Simulation summary

CaFe2O4 (Pna21) was studied in r2SCAN+U, where its net magnetic moment equals 0.00 μB/formula unit.

Within r2SCAN+rVV10, Zn2BeTe2Se (Cmc21) is found to have a net moment per formula unit of 0.00 μB.

LaPd2Al10 (Fmmm, no. 69) was studied in MS2, where its total moment μ_tot equals 0.00 μB per formula unit.

Mn8Cr (I4/mmm) was studied in DFT (PBEsol) (remark: another spin order may be lower), where its net moment per formula unit equals 5.03 μB.

Within DFT (PBE), TaMoCo4Ni2 (Amm2) (remark: another spin order may be lower) is found to have a total magnetic moment per formula unit of 0.90 μB.

Cd4Te3S (Pmm2, no. 25) was studied in r2SCAN+rVV10, where its total spin moment per formula unit equals 0.00 μB.

RhCoCuNi (Cm, no. 8) was studied in DFT (PBE) (remark: another spin order may be lower), where its magnetic moment equals 3.28 μB/formula unit.

Sr2La2O5 (Cmcm, no. 63) was studied in r2SCAN meta-GGA, where its magnetic moment per formula unit equals 0.00 μB.

Er7Ga2Si6 (Immm) was studied in r2SCAN+rVV10 (remark: 4f moments left out), where its net moment per formula unit equals 0.00 μB.

Within DFT (PBE), Mn2Ir3Au3 (P-4m2, no. 115) (remark: another spin order may be lower) is found to have a total spin moment per formula unit of 7.64 μB.

Within r2SCAN meta-GGA, Ti2NiIr2AuAl2 (P-4m2, no. 115) is found to have a net magnetic moment of 0.98 μB/formula unit.

Within r2SCAN+rVV10, Cu3SiTe4 (I-42m, no. 121) is found to have a net moment of 0.00 μB/formula unit.

Ca2U2N5 (Cmcm, no. 63) was studied in r2SCAN meta-GGA, where its magnetic moment per formula unit equals 0.00 μB.

Within r2SCAN meta-GGA, KPdF5 (P212121) is found to have a magnetic moment of 0.00 μB per formula unit.

Within r2SCAN meta-GGA, GeCu3O4 (Pc) (remark: another spin order may be lower) is found to have a magnetic moment per formula unit of 1.00 μB.

Ni6Co4CuAl (Imm2, no. 44) was studied in r2SCAN meta-GGA (remark: another spin order may be lower), where its total spin moment equals 10.34 μB per formula unit.

Cu2MnGa (P4/nmm, no. 129) was studied in r2SCAN+rVV10, where its net moment equals 0.00 μB/formula unit.

Within r2SCAN meta-GGA, Ti4TaN4 (I4/m, no. 87) is found to have a net magnetic moment of 0.00 μB per formula unit.

Within mBJ, lithium manganese arsenate (I-4, no. 82) (remark: another spin order may be lower) is found to have a total spin moment of 5.00 μB/formula unit.

Heusler Co2FeGe (Fm-3m) was studied in r2SCANh, where its net magnetic moment equals 6.0 μB per formula unit.

Within r2SCAN meta-GGA, AgPbO2 (R-3m, no. 166) is found to have a total spin moment of 0.00 μB per formula unit.

Sc3CoPd2 (P4/mmm) was studied in r2SCAN meta-GGA (remark: other calculations of this phase find no net moment), where its total magnetic moment equals 0.91 μB per formula unit.

Tb3SnN (Pm-3m) was studied in r2SCAN meta-GGA (remark: 4f moments left out), where its total magnetic moment equals 0.00 μB per formula unit.

ZnAl2SnO5 (I4mm, no. 107) was studied in r2SCAN+rVV10, where its magnetic moment equals 0.00 μB per formula unit.